First-principles data

At the DFT-r2SCAN level, Ba2Ir2InSn3 [Cm] shows an E above hull of 4 meV atom⁻¹, a cohesive energy (E_coh) of 4.39 eV per atom, a DOS at the Fermi level of 0.51 per eV per atom, a bare electronic specific heat coefficient γ of 9.68 mJ/(mol K²), a mass density of 8.77 g/cm^3 and a DFT+SOC formation energy of -0.574 eV per atom.
At the DFT-r2SCAN level, Zr6Co2Al [Immm] shows an E above hull of 95 meV atom⁻¹, a cohesive energy (E_coh) of 5.43 eV per atom, a DOS at the Fermi level of 0.87 per eV per atom, a bare electronic specific heat coefficient γ of 18.36 mJ/(mol K²) and a mass density of 6.49 g/cm^3.
According to DFT-r2SCAN, IrTa5W4 [P4/mmm] has an E above hull of 73 meV atom⁻¹, a cohesive energy (E_coh) of 8.09 eV per atom, a DOS at the Fermi level of 0.51 per eV per atom, a bare electronic specific heat coefficient γ of 12.1 mJ/(mol K²), a mass density of 18.23 g/cm^3 and a DFT+SOC formation energy of -0.218 eV per atom.
At the r2SCAN+rVV10 level, Ni5CoTe12 [C2/m] shows an E above hull of 8 meV atom⁻¹, a cohesive energy (E_coh) of 3.54 eV per atom, a DOS at the Fermi level of 0.50 per eV per atom, a bare electronic specific heat coefficient γ of 21.1 mJ/(mol K²), a mass density of 7.45 g/cm^3 and a DFT+SOC formation energy of -0.231 eV per atom.
According to DFT-r2SCAN, Al3Ca2Pt2 [C2/m] has an E above hull of 10 meV atom⁻¹, a cohesive energy (E_coh) of 4.72 eV per atom, a DOS at the Fermi level of 0.32 per eV per atom, a bare electronic specific heat coefficient γ of 5.32 mJ/(mol K²), a mass density of 6.48 g/cm^3 and a DFT+SOC formation energy of -0.957 eV per atom.
At the DFT-r2SCAN level, IrNbNi2 [Pmmn] shows an E above hull of 28 meV atom⁻¹, a cohesive energy (E_coh) of 6.12 eV per atom, a DOS at the Fermi level of 0.40 per eV per atom, a bare electronic specific heat coefficient γ of 3.80 mJ/(mol K²), a mass density of 12.78 g/cm^3 and a DFT+SOC formation energy of -0.408 eV per atom.
At the DFT-r2SCAN level, BC7Cu8O40Sr16 [P1] shows an E above hull of 22 meV atom⁻¹, a cohesive energy (E_coh) of 5.47 eV per atom, a DOS at the Fermi level of 0.06 per eV per atom, a bare electronic specific heat coefficient γ of 10.1 mJ/(mol K²) and a mass density of 4.88 g/cm^3.
According to DFT-r2SCAN, Au2MoPd5 [I4/mmm] has an E above hull of 23 meV atom⁻¹, a cohesive energy (E_coh) of 4.20 eV per atom, a DOS at the Fermi level of 0.62 per eV per atom, a bare electronic specific heat coefficient γ of 11.76 mJ/(mol K²), a mass density of 13.63 g/cm^3 and a DFT+SOC formation energy of -0.076 eV per atom.
At the DFT-r2SCAN level, In2LaSc2 [P4/mbm] shows an E above hull of 80 meV atom⁻¹, a cohesive energy (E_coh) of 3.83 eV per atom, a DOS at the Fermi level of 0.86 per eV per atom, a bare electronic specific heat coefficient γ of 10.10 mJ/(mol K²) and a mass density of 6.00 g/cm^3.
At the r2SCAN+rVV10 level, AsCa2 [I4/mmm] shows an E above hull of 47 meV atom⁻¹, a cohesive energy (E_coh) of 3.63 eV per atom, a DOS at the Fermi level of 0.20 per eV per atom, a bare electronic specific heat coefficient γ of 1.41 mJ/(mol K²) and a mass density of 3.19 g/cm^3.
At the DFT-r2SCAN level, PdRh2Si2 [P4/mbm] shows an E above hull of 58 meV atom⁻¹, a cohesive energy (E_coh) of 5.61 eV per atom, a DOS at the Fermi level of 0.37 per eV per atom, a bare electronic specific heat coefficient γ of 4.40 mJ/(mol K²) and a mass density of 9.16 g/cm^3.
According to DFT-r2SCAN, Fe5NbTa6 [Immm] has an E above hull of 91 meV atom⁻¹, a cohesive energy (E_coh) of 6.45 eV per atom, a DOS at the Fermi level of 0.78 per eV per atom, a bare electronic specific heat coefficient γ of 22.0 mJ/(mol K²), a mass density of 13.5 g/cm^3 and a DFT+SOC formation energy of -0.002 eV per atom.
According to DFT-r2SCAN, HfNbCN [R3m] has an E above hull of 51 meV atom⁻¹, a cohesive energy (E_coh) of 7.54 eV per atom, a DOS at the Fermi level of 0.33 per eV per atom, a bare electronic specific heat coefficient γ of 3.16 mJ/(mol K²), a mass density of 10.72 g/cm^3 and a DFT+SOC formation energy of -1.238 eV per atom.
According to DFT-r2SCAN, AsCo2NSr [Cmcm] has an E above hull of 36 meV atom⁻¹, a cohesive energy (E_coh) of 4.28 eV per atom, a DOS at the Fermi level of 0.50 per eV per atom, a bare electronic specific heat coefficient γ of 5.85 mJ/(mol K²) and a mass density of 6.61 g/cm^3.
According to DFT-r2SCAN, Co5Pt7 [Cm] has an E above hull of 44 meV atom⁻¹, a cohesive energy (E_coh) of 5.38 eV per atom, a DOS at the Fermi level of 0.61 per eV per atom, a bare electronic specific heat coefficient γ of 17.4 mJ/(mol K²), a mass density of 16.7 g/cm^3 and a DFT+SOC formation energy of -0.089 eV per atom.
At the DFT-r2SCAN level, YCo2GeP [I4mm] shows an E above hull of 0.0 meV atom⁻¹, a cohesive energy (E_coh) of 4.98 eV per atom, a DOS at the Fermi level of 0.43 per eV per atom, a bare electronic specific heat coefficient γ of 5.00 mJ/(mol K²) and a mass density of 7.00 g/cm^3.
According to DFT-r2SCAN, La3Fe2Sn4 [C2/m] has an E above hull of 128 meV atom⁻¹, a cohesive energy (E_coh) of 4.34 eV per atom, a DOS at the Fermi level of 0.53 per eV per atom, a bare electronic specific heat coefficient γ of 11.16 mJ/(mol K²), a mass density of 6.98 g/cm^3 and a DFT+SOC formation energy of -0.545 eV per atom.
According to r2SCAN+rVV10, Rb3BiPu3S8 [R-3m] has an E above hull of 1 meV atom⁻¹, a cohesive energy (E_coh) of 4.38 eV per atom, a DOS at the Fermi level of 0.60 per eV per atom, a bare electronic specific heat coefficient γ of 21.1 mJ/(mol K²), a mass density of 5.44 g/cm^3 and a DFT+SOC formation energy of -1.634 eV per atom.
According to DFT-r2SCAN, Y2Rh5Zn2Sn [P4/mbm] has an E above hull of 0.0 meV atom⁻¹, a cohesive energy (E_coh) of 4.87 eV per atom, a DOS at the Fermi level of 0.51 per eV per atom, a bare electronic specific heat coefficient γ of 12.0 mJ/(mol K²), a mass density of 9.31 g/cm^3 and a DFT+SOC formation energy of -0.699 eV per atom.
According to DFT-r2SCAN, AsMnRu2 [Fm-3m] has an E above hull of 74 meV atom⁻¹, a cohesive energy (E_coh) of 4.89 eV per atom, a DOS at the Fermi level of 0.44 per eV per atom, a bare electronic specific heat coefficient γ of 4.12 mJ/(mol K²) and a mass density of 10.19 g/cm^3.
At the DFT-r2SCAN level, Hf2Mn3Ga [P63/mmc] shows an E above hull of 0.0 meV atom⁻¹, a cohesive energy (E_coh) of 4.51 eV per atom, a DOS at the Fermi level of 0.74 per eV per atom, a bare electronic specific heat coefficient γ of 10.50 mJ/(mol K²), a mass density of 10.01 g/cm^3 and a DFT+SOC formation energy of -0.308 eV per atom.
At the DFT-r2SCAN level, CuGa12Y4 [Im-3m] shows an E above hull of 35 meV atom⁻¹, a cohesive energy (E_coh) of 3.74 eV per atom, a DOS at the Fermi level of 0.43 per eV per atom, a bare electronic specific heat coefficient γ of 17.2 mJ/(mol K²) and a mass density of 6.62 g/cm^3.
At the DFT-r2SCAN level, CuGa2LaNi [P4/nmm] shows an E above hull of 25 meV atom⁻¹, a cohesive energy (E_coh) of 4.15 eV per atom, a DOS at the Fermi level of 0.76 per eV per atom, a bare electronic specific heat coefficient γ of 8.95 mJ/(mol K²) and a mass density of 7.44 g/cm^3.
According to DFT-r2SCAN, Y2ScInC [P4/mmm] has an E above hull of 18 meV atom⁻¹, a cohesive energy (E_coh) of 5.17 eV per atom, a DOS at the Fermi level of 0.10 per eV per atom, a bare electronic specific heat coefficient γ of 1.15 mJ/(mol K²) and a mass density of 5.25 g/cm^3.